lead(II) iodide [#137] by r2SCAN+rVV10 => cell volume V 248.2 Å³, number of formula units Z 2, volume per atom 41.37 Å³